First-principles data

According to r2SCAN meta-GGA, Y₂Sc₂CBi₂ (I4/mmm, #139) has an energy above hull of 0.0 meV/atom, a cohesive energy of 4.99 eV/atom, a states at Fermi level of 0.52 per eV per atom, an unenhanced Sommerfeld coefficient of 8.54 mJ/(mol K²), a density of 7.02 g/cm³ and a formation energy with spin-orbit coupling of -0.899 eV/atom.
At the r2SCAN meta-GGA level, NiRh₂ (Immm, #71) shows an energy above hull of 41 meV/atom, a cohesive energy of 5.14 eV/atom, a states at Fermi level of 1.39 per eV per atom, an unenhanced Sommerfeld coefficient of 9.81 mJ/(mol K²) and a density of 11.4 g/cm³.
In the lab, Mn5Si3 (P63/mcm) shows a density of 6.01 g/cm³ (hexagonal). According to r2SCAN meta-GGA, hexagonal Mn₅Si₃ has an energy above hull of 0.0 meV/atom, a cohesive energy of 4.15 eV/atom, a states at Fermi level of 0.35 per eV per atom, an unenhanced Sommerfeld coefficient of 6.64 mJ/(mol K²) and a density of 5.89 g/cm³.
At the r2SCAN meta-GGA level, Sr₂MgAg₂ (C2/c, #15) shows an energy above hull of 10 meV/atom, a cohesive energy of 2.45 eV/atom, a states at Fermi level of 0.54 per eV per atom, an unenhanced Sommerfeld coefficient of 6.40 mJ/(mol K²) and a density of 4.69 g/cm³.
At the r2SCAN meta-GGA level, WNiRu₂ (P4/mmm, #123) shows an energy above hull of 29 meV/atom, a cohesive energy of 6.33 eV/atom, a states at Fermi level of 0.49 per eV per atom, an unenhanced Sommerfeld coefficient of 4.64 mJ/(mol K²), a density of 13.89 g/cm³ and a formation energy with spin-orbit coupling of -0.023 eV/atom.
According to r2SCAN meta-GGA, CaY₃Co (C2/m, #12) has an energy above hull of 63 meV/atom, a cohesive energy of 3.82 eV/atom, a states at Fermi level of 0.65 per eV per atom, an unenhanced Sommerfeld coefficient of 7.70 mJ/(mol K²) and a density of 3.99 g/cm³.
At the r2SCAN meta-GGA level, La₂Pd₄AgAs₃ (P-4m2, #115) shows an energy above hull of 73 meV/atom, a cohesive energy of 4.48 eV/atom, a states at Fermi level of 0.38 per eV per atom, an unenhanced Sommerfeld coefficient of 9.0 mJ/(mol K²) and a density of 8.66 g/cm³.
At the r2SCAN meta-GGA level, Ba₃Ca₄Mg (P4/mmm, #123) shows an energy above hull of 34 meV/atom, a cohesive energy of 2.01 eV/atom, a states at Fermi level of 0.80 per eV per atom, an unenhanced Sommerfeld coefficient of 15.04 mJ/(mol K²) and a density of 2.55 g/cm³.
According to r2SCAN meta-GGA, Li₂MgPd₄Si (R-3m, #166) has an energy above hull of 3 meV/atom, a cohesive energy of 3.90 eV/atom, a states at Fermi level of 0.45 per eV per atom, an unenhanced Sommerfeld coefficient of 8.48 mJ/(mol K²) and a density of 7.52 g/cm³.
According to r2SCAN meta-GGA, Ba₂Zn₄AlSn₃ (P-4m2, #115) has an energy above hull of 13 meV/atom, a cohesive energy of 2.76 eV/atom, a states at Fermi level of 0.27 per eV per atom, an unenhanced Sommerfeld coefficient of 6.3 mJ/(mol K²), a density of 6.19 g/cm³ and a formation energy with spin-orbit coupling of -0.427 eV/atom.
According to r2SCAN meta-GGA, Ir₂ZnSi (Cmcm, #63) has an energy above hull of 84 meV/atom, a cohesive energy of 5.55 eV/atom, a states at Fermi level of 0.45 per eV per atom, an unenhanced Sommerfeld coefficient of 4.20 mJ/(mol K²), a density of 14.48 g/cm³ and a formation energy with spin-orbit coupling of -0.429 eV/atom.
According to r2SCAN meta-GGA, La₂HfCo₉ (R-3m, #166) has an energy above hull of 149 meV/atom, a cohesive energy of 4.69 eV/atom, a states at Fermi level of 0.93 per eV per atom, an unenhanced Sommerfeld coefficient of 26.2 mJ/(mol K²), a density of 9.25 g/cm³ and a formation energy with spin-orbit coupling of 0.038 eV/atom.